Calculated properties

Q: What does a study of an altermagnet's splitting in HSE06 (with r²SCAN+U's k-mesh correction) give for Li2V3O5 (P41, tetragonal) (remark: from a coarse k-mesh)?
A: The mean altermagnetic spin-splitting energy calculated with the HSE06 hybrid functional is 0.019 eV.

Q: What does a test of r²SCAN+U's magnetic order (no splitting calculated) give for Ba3VO6 (Cmc21) (remark: not an altermagnet)?
A: The mean altermagnetic spin-splitting energy calculated with the HSE06 hybrid functional is 0.000 eV.

Task: estimate the a test of r²SCAN+rVV10's magnetic order (no splitting calculated) result for Sr2Cu(HSeO3)2(SeO3)2 (P-1, triclinic) (remark: not an altermagnet).
Answer: mean altermagnetic spin-splitting energy calculated with the HSE06 hybrid functional 0.000 eV

Q: What does a test of r²SCAN+U's magnetic order (no splitting calculated) give for Mn2O(PO4) (C2/c)?
A: The mean altermagnetic spin-splitting energy calculated with the HSE06 hybrid functional is 0.000 eV.

Task: estimate the a test of r²SCAN+U's magnetic order (no splitting calculated) result for Mo2O3 (R-3c) (remark: not an altermagnet).
Answer: mean altermagnetic spin-splitting energy calculated with the HSE06 hybrid functional 0.000 eV

Task: estimate the hybrid DFT (HSE06) result for FeTiO3F (Cc, monoclinic).
Answer: mean altermagnetic spin-splitting energy calculated with the HSE06 hybrid functional 0.142 eV